Formula & Symmetry & Case & Functional & Remark & Result \\
\hline
Ca2Au & Cmce & +1% uniaxial strain along [100], other dimensions held & HSE06 & - & N(E) within ~0.2 eV of EF 0.607 states/eV per atom \\
Li3Sn & Fm-3m & - & LDA & - & N(E) within ~0.2 eV of EF 0.309 states/eV per atom; Fermi velocity averaged over the Fermi surface 8.384 10⁵ m/s; isotropic shear modulus μ (Hill approximation) 22.77 GPa; Hill-averaged Young's modulus 55.81 GPa; stiffness matrix element C11 46.20 GPa; stiffness matrix element C12 27.73 GPa \\
Pt3Ni7(110) surface & C2/m & 14.0 Å film & r²SCAN & - & N(E) within ~0.2 eV of EF 0.986 states/eV per atom; spin polarisation near the Fermi level -68.84 %; maximum site-projected spin moment 0.992 Bohr magnetons \\
NbPt2(110) surface & I4/mmm & 4.8 Å film & r²SCAN+rVV10+SOC & - & N(E) within ~0.2 eV of EF 0.714 states/eV per atom \\
A15 Ti3Pt & - & at 3 GPa & r²SCAN & - & N(E) within ~0.2 eV of EF 1.159 states/eV per atom \\
HfVAl2 & I4/mmm & - & HSE06 & - & N(E) within ~0.2 eV of EF 0.410 states/eV per atom; Fermi velocity averaged over the Fermi surface 5.115 10⁵ m/s \\
Au2HgSnS2Te2 & Fmm2 & - & optB88-vdW & - & N(E) within ~0.2 eV of EF 0.118 states/eV per atom \\
TaN (tantalum(III) nitride) & P-62m & +3.6% shear strain between [1-100] and [11-20] & LDA & - & N(E) within ~0.2 eV of EF 0.108 states/eV per atom \\
Hf2O3 (hafnium sesquioxide) & C2/m & +1.5% uniaxial strain along [010] & r²SCAN & - & N(E) within ~0.2 eV of EF 0.342 states/eV per atom; elastic strain energy 1.487 meV/atom; uniaxial stress (tension positive) 2.319 GPa \\
ScTiN & P-6m2 & - & MS1 & - & N(E) within ~0.2 eV of EF 0.403 states/eV per atom \\
Hf2CB & I4_1/amd & - & r²SCAN & - & N(E) within ~0.2 eV of EF 0.313 states/eV per atom \\
La6Co2N(010) surface & C2/m & 3.8 Å film & WC & - & N(E) within ~0.2 eV of EF 1.268 states/eV per atom \\
MgPtCuPb & F-43m & - & r²SCAN & - & N(E) within ~0.2 eV of EF 0.269 states/eV per atom; Fermi velocity averaged over the Fermi surface 8.936 10⁵ m/s \\
Y3AlN & Pm-3m & -1.6% biaxial strain in the (111) plane & BLYP & - & N(E) within ~0.2 eV of EF 0.413 states/eV per atom; elastic strain energy 6.528 meV/atom; mean in-plane normal stress in the tension-positive convention -2.990 GPa \\
ordered Mg0.5Cd0.5 & P4/mmm & - & HSE03+SOC & doubtful: it relaxed to a cell whose proportions differ from the given one's by over 8% & N(E) within ~0.2 eV of EF 0.319 states/eV per atom; Fermi velocity averaged over the Fermi surface 12.94 10⁵ m/s \\
AlBPSb & Pm & - & LDA & doubtful: the k-mesh, or the interpolation on it, may be too coarse & N(E) within ~0.2 eV of EF 0.110 states/eV per atom \\